DFT results

crystal & symmetry & system & theory & computed bandgap [eV] \\
\hline
Mo5O12F3 & P1 & - & r2SCAN+U & 0.39 \\
TlGeAsO$_6$ & P312 & - & HSE06 hybrid DFT & 2.31 \\
cyclooctasulfur monoxide & Pca2$_1$ & under an applied pressure of 4 GPa & r2SCAN+D3(BJ) & 2.23 \\
Na$_2$CdSnS$_4$ & C2 & structure relaxed with r2SCAN+rVV10 & HISS & 3.46 \\
CdSiPAs & I2$_1$2$_1$2$_1$ & - & CAM-B3LYP & 4.44 \\
Mg$_3$IrIn$_3$Ge$_2$ & P$\bar{6}$2m & - & HSE06 hybrid DFT & 0.00 \\
B$_7$C$_4$N$_7$ & Cc & - & HSE06 hybrid DFT & 1.82 \\
RbLiWO$_4$ & P31c & - & RS-DDH & 8.07 \\